{"compound": "cubic Laves phase NbCr₂", "method": "r2SCAN-L", "net magnetic moment [μB per formula unit]": 0.00}